DFT results

Calculations on an Ag1 O12 P3 Sn2(101̄4) slab (#167) (O-terminated, with O and Sn beneath, from the bulk band edges) with r²SCAN yield a surface electron affinity (EA) of 4.3 eV.
Calculations on a C₁₄H₁₆Ag₂F₆N₆O₈S₂(100) slab (#12) (terminated by 2 H, with 2 C and ON₂ beneath, from the bulk band edges) with HSE yield a surface electron affinity (EA) of 2.1 eV.
Calculations on the (103) surface of Cu2GaAlTe4 (I-42m) (ending in half a plane of Cu over Te and Ga, from the bulk band edges) with HSE yield a surface electron affinity (EA) of 4.0 eV.
Calculations on an As1 P1 Sr2 Zn1(100) slab (#36) (slab thickness = 6.3 Å) with optB88-vdW yield a surface electron affinity (EA) of 3.6 eV.
With HSE, we obtain for an O9 S2 W1(110) slab (#14) (terminated by 2 O (out of 3 O), with O, O (out of 3 O) and OS beneath, from the bulk band edges) a surface electron affinity (EA) of 4.8 eV.
With GGA-PBEsol, we obtain for a nanosheet of bismuth tellurochloride (#186) (1-layer-thick film) (remark: doubtful) a surface electron affinity (EA) of 4.2 eV.
Calculations on a nanosheet of Bi1 F1 S1 (#62) (2-layer) with vdW-DF2 yield a surface electron affinity (EA) of 4.4 eV.
Calculations on a (021)-oriented surface of TlCuHfS₃ (thallium copper hafnium sulfide) (#63) (S-terminated, with Hf beneath, from the bulk band edges) with r²SCAN yield a surface electron affinity (EA) of 4.3 eV.
With r²SCAN, we obtain for a H1 In1 O4 Se1(010) slab (#2) (terminated by 2 O, with Se beneath, from the bulk band edges) a surface electron affinity (EA) of 3.0 eV.
With r2SCAN+rVV10, we obtain for a P1 S4 Sn1 Tl1(100) slab (#33) (S-terminated, with S and Tl beneath, from the bulk band edges) a surface electron affinity (EA) of 3.6 eV.
With HSE, we obtain for S incorporated on the Sb sublattice (S_Sb) in a sheet of O1 Sb1 Se1 (1 of 10 replaced) (remark: doubtful: the cell isn't fully relaxed) an electron affinity (EA) of 4.2 eV.
With HSE, we obtain for the (100) surface of Ba2V2O7 (P-1) (ending in half a plane of O over O, from the bulk band edges) a surface electron affinity (EA) of 3.0 eV.
Calculations on an orthoferrite YFeO₃(100) slab (terminated by 2 O, with Y beneath, from the bulk band edges) with HSE yield a surface electron affinity (EA) of 3.2 eV.
Calculations on a chalcopyrite AGSe(101) slab (#122) (Se-terminated, with Ga beneath, from the bulk band edges) with r²SCAN yield a surface electron affinity (EA) of 4.9 eV.
With r²SCAN, we obtain for a potassium tetraamidozincate(100) slab (#2) (terminated by 3 H (out of 4 H), with half a layer of N, N, H (out of 4 H) and Zn beneath, from the bulk band edges) a surface electron affinity (EA) of 1.9 eV.
With r²SCAN, we obtain for a (101̄1)-oriented surface of AuAlS₂ (gold aluminum sulfide) (#194) (terminated by half a layer of Al, with S beneath, from the bulk band edges) a surface electron affinity (EA) of 4.0 eV.
With HSE, we obtain for a chalcopyrite zinc silicon arsenide(101) slab (#122) (terminated by half a layer of As, with Zn beneath, from the bulk band edges) a surface electron affinity (EA) of 3.2 eV.
With HSE, we obtain for the (100) surface of matlockite-type BaFCl (P4/nmm) (6.5 Å film) a surface electron affinity (EA) of 1.0 eV.
With HSE, we obtain for the (001) surface of Na4Fe2O5 (P21/c) (ending in 2 Na over 2 O, from the bulk band edges) a surface electron affinity (EA) of 0.9 eV.
With r2SCAN+rVV10, we obtain for a (210)-oriented surface of Ba₄TiAs₄ (barium titanium arsenide) (#218) (terminated by BaAs (out of Ba₅As), with Ba₄As (out of Ba₅As), BaAs, BaAs₅, Ti, Ba₅As (out of Ba₅As₂) and Ba₂As₅ beneath, from the bulk band edges) a surface electron affinity (EA) of 2.1 eV.
Calculations on the (010) surface of Sr6Pt(CN2)2N3 (P21212) (ending in N over C, N and Sr, from the bulk band edges) with HSE yield a surface electron affinity (EA) of 2.2 eV.
Calculations on a (101̄)-oriented surface of Y₂FeCrO₆ (yttrium iron chromium oxide) (#14) (O-terminated, with 2 O and Y beneath, from the bulk band edges) with HSE yield a surface electron affinity (EA) of 2.5 eV.
Calculations on a (112̄0)-oriented surface of TaAlN₂ (tantalum aluminum nitride) (#156) (slab thickness = 6.2 Å) with HSEsol yield a surface electron affinity (EA) of 2.9 eV.
With HSE, we obtain for a Cl1 H1 Mn1 O1(101) slab (#62) (Cl-terminated, with Cl and H beneath, from the bulk band edges) a surface electron affinity (EA) of 2.6 eV.
With HSE, we obtain for a (101)-oriented surface of BaSr₃Ti₄O₁₂ (barium strontium titanium oxide) (#123) (terminated by O (out of TiO₂), with Sr (out of SrO), O (out of TiO₂), Sr (out of SrO), TiO₂ and SrO beneath, from the bulk band edges) a surface electron affinity (EA) of 1.8 eV.
Calculations on an As1 B2 P1(001) slab (#122) (terminated by half a layer of B, with AsP beneath, from the bulk band edges) with HSE yield a surface electron affinity (EA) of 3.4 eV.
Calculations on vanadium incorporated on the Nb sublattice in a sheet of niobium oxide dibromide (1 of 8 replaced) with DFT-LDA yield an electron affinity (EA) of 4.8 eV.
Calculations on a silver orthophosphate(112) slab (#121) (terminated by 3 O, with Ag₃P beneath, from the bulk band edges) with r²SCAN yield a surface electron affinity (EA) of 5.7 eV.
With r²SCAN, we obtain for an orthorhombic Ru₂Ge₃(010) slab (terminated by 2 Ge, with 2 Ru beneath, from the bulk band edges) a surface electron affinity (EA) of 3.6 eV.
With r2SCAN+rVV10, we obtain for the (001) surface of KCdCl3 (Pnma) (ending in Cl over K, from the bulk band edges) a surface electron affinity (EA) of 2.9 eV.
With GGA-PBEsol, we obtain for a Ge1 O4 Si1(010) slab (#65) (slab thickness = 6.1 Å) a surface electron affinity (EA) of 5.5 eV.
With r²SCAN, we obtain for the (001) surface of BaTeO3 (P21/m) (ending in O over Te, from the bulk band edges) a surface electron affinity (EA) of 2.2 eV.